{"formula": "Ag2 Ba1 S1 Sn1 Te3", "sg": "P1, #1", "xc": "r2SCAN+rVV10", "energy above the convex hull [meV/atom]": 55, "E_coh per atom [eV atom⁻¹]": 3.52, "crystal density [g/cm³]": 5.87, "ΔEf with SOC [eV atom⁻¹]": -0.686}
{"formula": "BaRhF6", "sg": "Fm-3m", "xc": "HSE", "calculated E_gap [eV]": 2.38}
{"formula": "S4 Sn3 Te4 Zr1", "sg": "C2, #5", "xc": "GGA-PBEsol", "formation energy [eV atom⁻¹]": -0.49}
{"formula": "MnHfN2", "sg": "I41/amd", "xc": "r²SCAN", "Hf quadrupolar coupling constant CQ (absolute value) [MHz]": 502, "frequency of the uppermost Hf NQR line [MHz]": 108, "zz component of the N electric-field-gradient tensor in its principal axis system [×10²¹ V/m²]": 2.73, "asymmetry parameter of the electric field gradient at N": 0.80, "N quadrupolar coupling constant CQ (absolute value) [MHz]": 1.35, "frequency of the uppermost N NQR line [MHz]": 1.28}
{"formula": "Ru1 Sc3 Te2 Zr3", "sg": "P-62m, #189", "xc": "r²SCAN", "ε2 at 3 eV excluding the intraband (Drude) term": 13, "ε2 at 5 eV excluding the intraband (Drude) term": 8.1}
{"formula": "Li3MnSiO4(O2)", "sg": "P21/m", "xc": "HSE", "magnetic moment [μB per atom]": 0.00}
{"formula": "NdBO3", "sg": "Pnma", "case": "at 300 K", "xc": "r²SCAN", "lattice contribution to the thermal conductivity parallel to a [W/m·K]": 3.9, "b-direction phonon thermal conductivity kph [W/m·K]": 3.8, "LTC along the c-axis [W/m·K]": 3.9}
{"formula": "Al2 Co1 Hf2 Ir2 Ni1", "sg": "P-4m2, #115", "xc": "r2SCAN+rVV10", "mean density of states in a window of roughly ±0.4 eV centred on EF [states/eV per atom]": 0.417, "spin polarisation near the Fermi level [%]": 31.33, "maximum local spin moment [μ_B]": 1.435}
{"formula": "luzonite-type InGa3P4", "sg": "P-43m", "case": "O on P's site, in the growth that favours it most", "xc": "r2SCAN with HSE06 band edges", "formation energy (EF = Eg/2) [eV]": 2.03}
{"formula": "Al2 Pt5 Sr1", "sg": "Immm, #71", "xc": "r²SCAN", "plasma frequency ωp [eV]": 4.69, "root mean square (RMS) electron velocity on the Fermi surface [×10⁵ m/s]": 7.14, "product of resistivity and mean free path [×10⁻¹⁶ Ω m²]": 17.2, "min. plasma freq. [eV]": 3.66, "Drude plasma energy (maximum over directions) [eV]": 5.34, "resistivity scaling figure of merit ρλ for the best axis [×10⁻¹⁶ Ω m²]": 13.5}
{"formula": "ordered CuIn0.5Al0.5Se2", "sg": "I-4, #82", "case": "(001)-plane biaxial strain: -0.75%", "xc": "r²SCAN", "wavenumber of the lowest-lying optical phonon at the Brillouin zone centre (negative if imaginary) [cm-1]": 60.00}
{"formula": "Br6 Ca1 K4", "sg": "R-3c, #167", "xc": "HSE", "calculated minimum direct energy gap [eV]": 5.62, "calculated band-gap energy (incl. SOC) [eV]": 5.45, "calculated Eg^dir (with SOC) [eV]": 5.45}
{"formula": "Cs4 H10 Mg3", "sg": "Cmce, #64", "case": "magnesium-site aluminum, 4a site (0, 0, 0), in equilibrium with the host's decomposition products", "xc": "r2SCAN with HSE06 band edges", "remark": "further charges may be stable", "formation energy (EF = Eg/2) [eV]": -0.20}
{"formula": "Al2Se2S", "sg": "Imm2", "case": "at 600 K", "xc": "r2SCAN+rVV10", "50% thermal conductivity accumulation frequency [cm-1]": 58, "90% thermal conductivity accumulation frequency [cm-1]": 118}
{"formula": "F2 In1", "sg": "C2/c, #15", "xc": "r2SCAN+SOC", "intrinsic Seebeck coefficient at 900 K [uV/K]": -329}
{"formula": "B2 Ba1 O6 Te1", "sg": "R-3, #148", "xc": "r²SCAN", "energy offset between the first and second valence bands [eV]": 1.61}